Simulation summary

According to r²SCAN+rVV10, the rhombohedral NaLuS2(0001)/InSe(0001) (P-6m2) interface has a separation work of 0.291 J m⁻², a d_min (film–substrate) of 3.19 Å and an interface dipole potential step ΔV of -0.804 eV.
According to r²SCAN+rVV10, the orthorhombic PdGe(111)/orthorhombic KCuO2(010) interface (remark: this method failed a lab check: work of separation) has a separation work of 0.54 J m⁻².